First-principles data

compound & symmetry & functional & hydrostatic bulk modulus [GPa] \\
\hline
Ba3Bi4O & P2_1/c, No. 14 & r²SCAN+rVV10 & 28.7 \\
K3Sm(PO4)2 & P2_1/m, No. 11 & r²SCAN & 57.6 \\
Ba2V2O7 (barium pyrovanadate) & C2/m, No. 12 & r²SCAN & 40.8 \\
Sr8Ga3N8 & C2/m, No. 12 & r²SCAN & 57.3 \\
Mg2OSe & Pmmn, No. 59 & r²SCAN & 88.7 \\